Calculated properties

YS2 [C2/m]; r²SCAN; cell volume: 275.6 Å³; number of atoms in the cell: 12